compound	space group	method	result
hexagonal HfTiCSe	P6$_3$mc, hexagonal	r²SCAN	minimum Ti–C interatomic distance 2.21 Å; minimum Hf–C interatomic distance 2.28 Å; minimum Ti–Se interatomic distance 2.65 Å
cubic TiIrAl$_3$	Pm$\bar{3}$m, cubic	r²SCAN	minimum Ir–Al interatomic distance 2.57 Å; shortest Al–Al bond length 2.73 Å; minimum Ti–Al interatomic distance 2.76 Å